First-principles data

Q: What does r2SCAN meta-GGA give for the (001) face of LaAlGe in I41md (outermost layer a half layer of La, subsurface Al)?
A: The WF is 2.97 eV.

Task: estimate the MACE-MPA-0 (machine-learned potential) result for the (110) face of TiPdCuIn in F-43m (t_film = 4.4 Å).
Answer: E_surf 1.10 J m-2